{"compound": "RhK₃O₄", "space_group": "I4/mmm", "method": "AM05", "remark": "doubtful: it includes the strain energy of another functional's geometry", "enthalpy of formation [eV/atom]": -1.2}
{"compound": "Sr3(BO3)P", "space_group": "P63/mmc", "system": "holes", "method": "HSE06 + spin-orbit coupling", "maximum PF/τ at 300 K [×10¹⁰ W/(m K² s)]": 30, "maximum PF/τ at 600 K [×10¹⁰ W/(m K² s)]": 44}
{"compound": "Cr₂Ni₃O₈", "space_group": "C222₁", "method": "HSE", "calculated minimum vertical gap between the valence and conduction bands [eV]": 1.89}
{"compound": "RuMgCaH₆", "space_group": "F-43m", "system": "beryllium atom occupying a magnesium lattice site, 1 in 8", "method": "HSE", "calculated widest band gap in the vicinity of the Fermi level [eV]": 3.859, "calculated gap between the highest occupied and lowest unoccupied levels [eV]": 3.859}
{"compound": "sodium aluminum hydroxycarbonate", "space_group": "Imma", "method": "r²SCAN", "elastic modulus c11 [GPa]": 197, "elastic modulus c12 [GPa]": 19.6, "elastic modulus c13 [GPa]": 26.8, "elastic modulus c22 [GPa]": 73.4, "elastic modulus c23 [GPa]": 53.7, "elastic modulus c33 [GPa]": 105}
{"compound": "Fe₈TaTi₃", "space_group": "R3m", "method": "r2SCAN + spin-orbit coupling", "magnetocrystalline anisotropy constant [MJ/m³]": 1.64, "anisotropy energy E_ani [meV per magnetic atom]": 0.20, "magnetocrystalline anisotropy field μ₀H_A [T]": 4.0, "κ (magnetic hardness)": 1.39, "upper limit of the energy product [kJ/m³]": 211, "spin contribution to the magnetization [T]": 1.03}
{"compound": "amorphous Sb27Ge17Te50Se6", "method": "r2SCAN+rVV10", "remark": "a learned potential made the glass; this method failed its lab check; its conductivities tend to be low", "Allen–Feldman thermal conductivity κ_AF at T = 600 K [W/(m·K)]": 0.147}
{"compound": "La₂BaS₄", "space_group": "Pnma", "system": "at 300 K", "method": "r2SCAN+rVV10", "50% quantile of the κ_L-weighted phonon frequency distribution for a 100 nm grain size [cm^-1]": 51, "90% quantile of the κ_L-weighted phonon frequency distribution for a 100 nm grain size [cm^-1]": 115}
{"compound": "Ni2AgSb", "space_group": "Fm-3m", "method": "MACE-MPA-0 (machine-learned potential)", "enthalpy of formation [eV/atom]": 0.0}
{"compound": "Ga₂Fe₃", "space_group": "R-3m", "method": "r2SCAN + spin-orbit coupling", "magnetocrystalline anisotropy constant [MJ/m³]": 0.31, "anisotropy energy E_ani [meV per magnetic atom]": 0.041, "magnetocrystalline anisotropy field μ₀H_A [T]": 0.56, "κ (magnetic hardness)": 0.45, "upper limit of the energy product [kJ/m³]": 372, "spin contribution to the magnetization [T]": 1.40}
{"compound": "YbRbI₃", "space_group": "Pnma", "method": "r2SCAN+rVV10", "V/N [Å^3/atom]": 40}
{"compound": "MgSrSF₂", "space_group": "P4mm", "method": "r2SCAN shifted to the HSE06 gap", "optical absorption edge at 1 μm⁻¹ (direct transitions only) [eV]": 4.63, "calculated absorption onset energy minus bandgap [eV]": 0.07, "optical absorption edge at 10 μm⁻¹ (direct transitions only) [eV]": 5.31, "589 nm absorption coefficient due to k-conserving transitions [per μm]": 0.00, "maximum theoretical PV efficiency for a 0.5-micrometer-thick absorber (direct absorption only) [%]": 0.0}
{"compound": "C6H7N3", "space_group": "P21/c", "method": "HSE", "calculated minimum vertical gap between the valence and conduction bands [eV]": 4.23, "bandgap calculated with spin–orbit coupling (SOC) [eV]": 4.22}
{"compound": "Rh₄Fe₃Si", "space_group": "I4/mmm", "method": "r²SCAN", "mean Bader effective charge Q_B of Fe [e]": 0.69, "mean Bader effective charge Q_B of Rh [e]": -0.69, "mean Bader effective charge Q_B of Si [e]": 0.68}
{"compound": "CuLiCs₂F₆", "space_group": "P-3m1", "method": "r²SCAN", "electric field gradient (EFG) V_zz at fluorine nuclei [×10²¹ V/m²]": 12.3, "η_Q(F)": 0.16}
{"compound": "orthorhombic TiY₂O₅", "system": "nitrogen atom occupying an oxygen lattice site, site 4c at 0.27 0.25 0.38", "method": "r2SCAN with HSE06 band edges", "remark": "further charges may be stable", "ZPL (e⁻ capture at q = 0) [eV]": 3.09, "Franck–Condon shift for electron capture at charge 0 [eV]": 1.28, "avg. phonon energy (e⁻ capture at q = 0) [meV]": 64, "lower bound on the electron–phonon coupling strength (Huang–Rhys S) for electron capture at defect charge 0": 20.0, "E_em (radiative e⁻ capture, initial charge 0) [eV]": 1.81}
{"compound": "Ge₂TeS₂", "space_group": "Cc", "system": "at 600 K", "method": "r2SCAN+rVV10", "50% quantile of the κ_L-weighted phonon frequency distribution [cm^-1]": 21, "90% quantile of the κ_L-weighted phonon frequency distribution [cm^-1]": 103}
{"compound": "ZnCu₂SiSe₂S₂", "space_group": "Fmm2", "method": "r²SCAN", "shortest Si–S distance [angstrom]": 2.17, "shortest Cu–S distance [angstrom]": 2.27, "shortest Si–Se distance [angstrom]": 2.29, "shortest Zn–S distance [angstrom]": 2.39}
{"compound": "Al₆Ru₅Ge", "space_group": "Immm", "method": "r²SCAN", "real part of the dielectric function at 633 nm": 2.1, "ε″(633 nm)": 22}
{"compound": "NbBaO₃", "space_group": "P6₃/mmc", "method": "r²SCAN", "bulk elastic modulus [GPa]": 156}
{"compound": "Pd₂Co₃Fe₅(110) surface", "space_group": "P4/mmm", "system": "7.7 Å film", "method": "PET-OMat-S (machine-learned potential)", "surface formation energy [J/m²]": 2.1}
{"compound": "CsRb3Cu2Sn2", "space_group": "Pm", "system": "+1% biaxial strain in the (010) plane", "method": "HSE", "calculated energy band gap [eV]": 0.0}
{"compound": "Ca2MgRh5B2", "space_group": "P4/mbm", "method": "r²SCAN", "interband part of Im ε(ω) at a photon energy of 0.5 eV": 65, "interband part of Im ε(ω) at a photon energy of 0.75 eV": 43, "interband part of Im ε(ω) at a photon energy of 1 eV": 26, "interband part of Im ε(ω) at a photon energy of 1.25 eV": 21, "interband part of Im ε(ω) at a photon energy of 1.5 eV": 18, "interband part of Im ε(ω) at a photon energy of 2 eV": 14}
{"compound": "AuBiSe", "space_group": "P3m1", "method": "r2SCAN+rVV10", "intraband plasma frequency [eV]": 4.20, "Fermi-surface rms average of v_F [×10⁵ m/s]": 7.64, "bulk resistivity × electron mean free path [×10⁻¹⁶ Ω m²]": 23.2, "ω_p,min [eV]": 4.10, "plasma frequency along the direction where it is highest [eV]": 4.38, "resistivity–mean free path product along the best axis [×10⁻¹⁶ Ω m²]": 20.4}
{"compound": "CdAlAsTe", "space_group": "R3m", "method": "mBEEF", "conduction-band effective mass [mₑ]": 0.11}
{"compound": "ScFrO₂", "space_group": "P6₃/mmc", "method": "GGA-PBEsol", "enthalpy of formation [eV/atom]": -2.5}
{"compound": "antiperovskite Sr₃BiN (110) with a C-type Tm₂O₃ (110) overlayer", "method": "r2SCAN+rVV10 with HSE06 band edges", "remark": "4f levels left out", "valence band offset of the film with respect to the substrate [eV]": -4.34, "conduction band offset of the film with respect to the substrate [eV]": 0.58}
{"compound": "In₂PbO₄", "space_group": "Fd-3m", "method": "BEEF-vdW", "enthalpy of formation [eV/atom]": -1.5}
{"compound": "Ti2NiIr2AuAl2", "space_group": "P-4m2", "method": "r²SCAN", "site-projected magnetic moment of Ti [Bohr magnetons]": 0.14, "site-projected magnetic moment of Ni [Bohr magnetons]": 0.57}
{"compound": "ordered Cd₀.₅Zn₀.₅O", "space_group": "P-4m2", "system": "holes", "method": "HSE06 + spin-orbit coupling", "Seebeck coefficient (1e+18 cm⁻³ doping, 600 K) [μV/K]": 723, "Seebeck coefficient (1e+19 cm⁻³ doping, 600 K) [μV/K]": 526, "Seebeck coefficient (1e+20 cm⁻³ doping, 600 K) [μV/K]": 331, "Seebeck coefficient (1e+21 cm⁻³ doping, 600 K) [μV/K]": 164}
{"compound": "Ho₃S₄", "space_group": "Cmmm", "method": "r²SCAN", "resistivity ρ at 300 K [μΩ·cm]": 25}
{"compound": "AuCuBa₂O₄", "space_group": "P4/mmm", "system": "-2% biaxial strain in the (100) plane", "method": "GGA-PBEsol", "softest optical mode frequency at q = 0 (negative if unstable) [cm^-1]": 64.60}